Ti2CO (I4_1/amd), N substituting for C, 1 in 8 by DFT-PBEsol => near-Fermi-level density of states (DOS, window half-width ≈ 0.4 eV) 0.389 states/eV per atom
Ti4Ni2P3 (Amm2), Ta substituting for Ti (site 1 of 3), 1 in 16 by r2SCAN+SOC => near-Fermi-level density of states (DOS, window half-width ≈ 0.4 eV) 0.531 states/eV per atom
HfMn2AsP (P4/mmm), 1 + 1 superlattice by DFT (LDA) => near-Fermi-level density of states (DOS, window half-width ≈ 0.4 eV) 0.803 states/eV per atom
FeNi2CuN (P4/mmm) by hybrid DFT (HSE06) => near-Fermi-level density of states (DOS, window half-width ≈ 0.4 eV) 0.143 states/eV per atom, spin polarization ratio near the Fermi energy -40.96 %, highest spin magnetic moment among all atomic sites 3.008 Bohr magnetons
tetragonal Cu3AsS4, Se substituting for As, 1 in 4 by vdW-DF-cx => near-Fermi-level density of states (DOS, window half-width ≈ 0.4 eV) 0.295 states/eV per atom
Ba5SbP2 (Fmmm), neutral vacancy on the Ba sublattice (4-fold site), 32-atom cell by DFT-PBEsol => near-Fermi-level density of states (DOS, window half-width ≈ 0.4 eV) 0.438 states/eV per atom
orthorhombic Cu2GeSe3 (Imm2) by mBEEF => near-Fermi-level density of states (DOS, window half-width ≈ 0.4 eV) 0.165 states/eV per atom
FePt2Zn (Pmmm), spins up-up-down by AM05 => near-Fermi-level density of states (DOS, window half-width ≈ 0.4 eV) 0.827 states/eV per atom, spin polarization ratio near the Fermi energy -10.23 %, highest spin magnetic moment among all atomic sites 2.949 Bohr magnetons, energy difference E − E(ferromagnetic start) 100.6 meV per Fe atom
VMoB2 (Pmc21) by DFT (r2SCAN) => near-Fermi-level density of states (DOS, window half-width ≈ 0.4 eV) 0.446 states/eV per atom, VRH shear modulus G 212.3 GPa, Hill-averaged Young's modulus 517.4 GPa, E_mix (ref. VB and MoB, both Pnma) -24.57 meV/atom, ν (Hill average) 0.219, isotropic aggregate V_P 9.031 km/s
Cu3PtZn (C2/c) by r2SCAN-L => near-Fermi-level density of states (DOS, window half-width ≈ 0.4 eV) 0.321 states/eV per atom
NaBa3Ta2O9 (P-3m1), +1.8% shear strain between [1-100] and [11-20] by DFT (r2SCAN) => near-Fermi-level density of states (DOS, window half-width ≈ 0.4 eV) 0.641 states/eV per atom, E(ε) − E(0) 0.919 meV/atom, shear stress 1.128 GPa
MgZr3N (Pmmm), neutral antisite Mg on the Zr sublattice (site 2 of 2), 30-atom cell by hybrid DFT (HSE06) => near-Fermi-level density of states (DOS, window half-width ≈ 0.4 eV) 0.455 states/eV per atom
LaAu4 (I4/mmm) by vdW-DF => near-Fermi-level density of states (DOS, window half-width ≈ 0.4 eV) 0.344 states/eV per atom
Ge2Si3C3 (Pm), In substituting for Ge (site 2 of 2), 1 in 8 by DFT (r2SCAN) => near-Fermi-level density of states (DOS, window half-width ≈ 0.4 eV) 0.113 states/eV per atom
α-MoB2, Cr substituting for Mo, 1 in 8 by DFT (r2SCAN) => near-Fermi-level density of states (DOS, window half-width ≈ 0.4 eV) 0.477 states/eV per atom, spin polarization ratio near the Fermi energy 11.27 %, highest spin magnetic moment among all atomic sites 2.762 Bohr magnetons
LaGaBi2 (P6/mmm), Sb substituting for Bi (next to 4 Bi and 4 La), 1 in 24 by DFT-PBEsol => near-Fermi-level density of states (DOS, window half-width ≈ 0.4 eV) 0.328 states/eV per atom
Ta3NbW4 (Pmmm), Sc substituting for Ta (site 1 of 2), 8.33% Sc by DFT-PBEsol => near-Fermi-level density of states (DOS, window half-width ≈ 0.4 eV) 0.796 states/eV per atom
Sc2Co5NiB4 (Cmmm) by r2SCAN+rVV10 => near-Fermi-level density of states (DOS, window half-width ≈ 0.4 eV) 0.477 states/eV per atom
Pt4CuAl3 (Pmmm) by mTASK => near-Fermi-level density of states (DOS, window half-width ≈ 0.4 eV) 0.240 states/eV per atom
Rh2NiIn3 (P-3m1) by OFR2 => near-Fermi-level density of states (DOS, window half-width ≈ 0.4 eV) 0.557 states/eV per atom
SrMg6Al2 (P4/mmm), neutral N interstitial, 72-atom cell by MS-B86bl => near-Fermi-level density of states (DOS, window half-width ≈ 0.4 eV) 0.436 states/eV per atom
Ti2Rh (Cmcm), neutral vacancy on the Ti sublattice (next to 6 Rh and 8 Ti), 36-atom cell by DFT (r2SCAN) => near-Fermi-level density of states (DOS, window half-width ≈ 0.4 eV) 0.846 states/eV per atom
TiSi2 (P3_212), Pb substituting for Si, 1 in 18 by vdW-DF => near-Fermi-level density of states (DOS, window half-width ≈ 0.4 eV) 0.442 states/eV per atom
Mn3PtC (P-4m2) by PBEsol+SOC => near-Fermi-level density of states (DOS, window half-width ≈ 0.4 eV) 0.747 states/eV per atom, highest spin magnetic moment among all atomic sites 2.437 Bohr magnetons, highest atom-resolved orbital moment m_L in absolute value 0.061 Bohr magnetons
VMoP2 (Pmm2), 3 + 3 superlattice by OFR2 => near-Fermi-level density of states (DOS, window half-width ≈ 0.4 eV) 0.511 states/eV per atom
BaSrAu4 (C2/m) by DFT (LDA) => near-Fermi-level density of states (DOS, window half-width ≈ 0.4 eV) 0.360 states/eV per atom
ZrNbAl (I4/mmm) by hybrid DFT (HSE06) => near-Fermi-level density of states (DOS, window half-width ≈ 0.4 eV) 0.663 states/eV per atom, highest Γ-point phonon frequency of the simulation cell 332.7 1/cm
Al3SbTe2 (C2/m) by DFT (LDA) => near-Fermi-level density of states (DOS, window half-width ≈ 0.4 eV) 0.288 states/eV per atom
Hf2ZrScNb4 (Cmm2), 1 + 1 superlattice by hybrid DFT (HSE06) => near-Fermi-level density of states (DOS, window half-width ≈ 0.4 eV) 1.087 states/eV per atom
Cu2In (C2/c) by DFT-PBEsol => near-Fermi-level density of states (DOS, window half-width ≈ 0.4 eV) 0.281 states/eV per atom, highest Γ-point phonon frequency of the simulation cell 213.5 1/cm
SrZnSb2 (P4/nmm), Y substituting for Sr, 1 in 8 by DFT (r2SCAN) (remark: doubtful) => near-Fermi-level density of states (DOS, window half-width ≈ 0.4 eV) 0.172 states/eV per atom
MgAg6Bi (P-6m2), Cd substituting for Mg, 1 in 6 by r2SCAN+SOC => near-Fermi-level density of states (DOS, window half-width ≈ 0.4 eV) 0.304 states/eV per atom